DFT results

r2SCAN+rVV10 gives tetragonal PbTiO3(100) with an orthorhombic PrScO3(101) overlayer a work of separation (WoS) of 2.76 J/m2, a shortest interfacial contact distance of 1.84 Å and an interface dipole barrier of -0.67 eV. r2SCAN gives PbIr2O6 (space group P-31m) a total magnetic moment per atom of 0.22 μB/atom.